Calculations on rhodium monoboride (RhB) (I4/mmm) with GGA-PBEsol (remark: doubtful: it relaxed to a cell whose proportions differ from the given one's by over 8%) yield a conventional cell volume (Z = 4) of 93.29 Å³. With GGA-PBE, we obtain for palladium dichloride (PdCl2) (Pnnm) a conventional cell volume (Z = 2) of 193.8 Å³. Calculations on IrLa (Cmcm) with GGA-PBE yield a conventional cell volume of 194.1 Å³ and a number of atoms in the cell of 8. Calculations on Nb4InC2Sb (P-6m2) with r²SCAN yield a conventional cell volume of 127.2 Å³ and a number of formula units Z of 1. With optPBE-vdW, we obtain for CoMoN2 (P63/mmc) a conventional cell volume (8 atoms) of 77.95 Å³ and a volume per atom of 9.744 Å³. With GGA-PBEsol, we obtain for WCo2Al (P4/mmm) a conventional cell volume of 47.76 Å³, a number of formula units Z of 1 and a volume per atom of 11.94 Å³. With r2SCAN+rVV10, we obtain for Ti3FeRh2 (P4/mmm) a conventional cell volume (Z = 1) of 83.60 Å³. Calculations on lead(II) telluride (PbTe) (P63/mmc) with PET-OMat-S (machine-learned potential) yield a conventional cell volume of 144.1 Å³ and a number of atoms in the cell of 4. Calculations on Sb2AsS2 (C2/m) with rVV10 yield a conventional cell volume of 513.7 Å³, a number of formula units Z of 4 and a volume per atom of 25.68 Å³. With r²SCAN, we obtain for Al5Pt4Ge (Cmmm) a conventional cell volume (Z = 2) of 303.1 Å³. With PET-OMat-S+D3(BJ) (machine-learned potential), we obtain for rutile-type zinc difluoride a conventional cell volume (6 atoms) of 72.02 Å³. Calculations on Ti2CSb (P63/mmc) with r²SCAN yield a conventional cell volume (Z = 2) of 119.4 Å³. With r²SCAN, we obtain for MnCuBr4 (I-4) a conventional cell volume (Z = 2) of 379.3 Å³. With r²SCAN, we obtain for AlB2As3 (I-4m2) a conventional cell volume (12 atoms) of 198.5 Å³. With r²SCAN, we obtain for Ni2KTe3 (P-3m1) a conventional cell volume (12 atoms) of 339.5 Å³. Calculations on VSbSe (C2/m) with r2SCAN+rVV10 yield a conventional cell volume (12 atoms) of 281.9 Å³ and a volume per atom of 23.49 Å³. Calculations on RhMnRbCl6 (P312) with r2SCAN+U+rVV10 yield a conventional cell volume (9 atoms) of 251.5 Å³ and a volume per atom of 27.94 Å³. Calculations on SbGa3N4 (Cm) with PET-OMat-S (machine-learned potential) yield a conventional cell volume (16 atoms) of 256.7 Å³. Calculations on Pd2ZrO6 (P-31m) with vdW-DF-cx yield a conventional cell volume of 101.8 Å³ and a number of atoms in the cell of 9. Calculations on TiAlN2 (P4/mmm) with r²SCAN yield a conventional cell volume of 36.04 Å³, a number of atoms in the cell of 4 and a volume per atom of 9.010 Å³. Calculations on Ba3Ca2Ti2O9 (R-3m) with r²SCAN yield a conventional cell volume (hexagonal axes) of 700.8 Å³ and a number of formula units Z of 3. Calculations on Hg2Cd3MgSe2Te4 (P1) with HSE yield a conventional cell volume (Z = 1) of 393.2 Å³. With LAK, we obtain for ordered CsCaP0.5As0.5 (P4mm) a conventional cell volume (6 atoms) of 218.9 Å³. With r2SCAN+rVV10, we obtain for vanadium(IV) sulfide (VS2) (R-3m) a conventional cell volume (hexagonal axes, Z = 3) of 162.4 Å³ and a volume per atom of 18.04 Å³.